## Mn2VO4 in P41
r²SCAN+U results
formation energy per atom: -2.2 eV per atom

## LiCuMnS2 in P4222
r²SCAN results
formation energy per atom: -0.9 eV per atom

## orthorhombic Sn2CoAu in Imm2, #44
PET-OMat-S (machine-learned potential) results
formation energy per atom: -0.1 eV per atom

## rhombohedral PdLiH2 in R-3m, #166
r²SCAN results
formation energy per atom: -0.3 eV per atom

## tetragonal PbZrCa2O6 in P4/mmm, #123
GGA-PBE results
remark: doubtful: it includes the strain energy of another functional's geometry
formation energy per atom: -2.3 eV per atom

## rhombohedral NaF3 in R-3m, #166
r²SCAN results
formation energy per atom: -1.5 eV per atom

## monoclinic CdSrSb2 in C2/m, #12
r²SCAN+rVV10 results
formation energy per atom: -0.7 eV per atom

## AlTiN2 in R-3m
r²SCAN results
formation energy per atom: -1.6 eV per atom

## BaPdBi2 in Cmcm
r²SCAN+rVV10 results
formation energy per atom: -0.8 eV per atom

## spinel Rh2CuS4 in Fd-3m, #227
r²SCAN results
formation energy per atom: -0.6 eV per atom

## InNbS2 in R-3m
r²SCAN results
formation energy per atom: -0.9 eV per atom

## cubic RuCoZr2 in Fm-3m, #225
r²SCAN results
formation energy per atom: -0.5 eV per atom